First-principles data

formula	space group	lab value	theory	result
CaLaCuSe2S	No. 63	-	r2SCAN	nearest neighbours (Cu–S) 2.42 Å; nearest neighbours (Cu–Se) 2.45 Å; nearest neighbours (Ca–S) 2.93 Å; nearest neighbours (La–S) 2.93 Å
CsNiO2	C2/c	-	r2SCAN+U	energy above hull 14 meV/atom; density 4.21 g/cm³
CaY2SnO6	No. 146	-	r2SCAN	mean electron effective mass 0.51 m_e
Ba4Hf3S10	No. 139	-	r2SCAN+rVV10	electrons per atom (filled shells, Ba 5p) 6.0; band centre from the valence band top (filled shells, Ba 5p) -12.57 eV; electrons per atom (filled shells, Hf 5d) 2.8; electrons per atom (filled shells, S 3p) 5.0; band centre from the valence band top (filled shells, S 3p) -2.24 eV
Heusler Ni2MnSn	Fm-3m	saturation moment per atom = 0.995 μB (L2_1 Heusler)	optB88-vdW	net magnetic moment 1.0 μB/atom
Rb2CdVCl6	No. 225	-	r2SCAN+U+rVV10	electron density of states mass 0.72 m_e; effective density of conduction states at 300 K 1.5e+19 per cm³; distance to the next conduction band of its spin 0.12 eV; hole mass 5.1 m_e; hole density of states mass 5.5 m_e; effective density of valence states at 300 K 3.2e+20 per cm³
Pd2S	No. 194	-	PBEsol+DMFT	largest lasting moment of a d shell in the paramagnet 0.040 μB; largest instantaneous moment of a d shell 0.828 μB; mass enhancement of the quasiparticles 1.089
SrRhCuSb2	No. 129	-	r2SCAN	resistivity times mean free path along worst axis 37.5 ×10⁻¹⁶ Ω m²